First-principles data

formula, symmetry, functional, frequency ω of the strongest infrared-active mode [cm^-1], IR intensity of the most intense mode [km/mol], sum of infrared (IR) band intensities [km/mol], highest polar LO phonon frequency [cm^-1]
Ba4GeP4, P-43n, r2SCAN+rVV10 and r2SCAN, 132, 1703, 4799, 334
La3MgAlS7, "P6_3, #173", r²SCAN, 246, 1210, 6412, 492
SrCaN2, "C2/m, #12", r2SCAN and HSE06, 315, 873, 2579, 480
Pb2TeO5, "C2/c, #15", r²SCAN, 234, 1219, 7237, 706
pyrochlore lanthanum hafnium oxide, "Fd-3m, #227", r²SCAN, 289, 7143, 11813, 646
SrZn2F6, "P-31m, #162", r²SCAN, 320, 879, 1891, 465
Ba3CaGe2O6, P-3m1, r²SCAN, 566, 2894, 7846, 708
tricalcium dinitride, "R-3c, #167", r²SCAN, 327, 2064, 4894, 522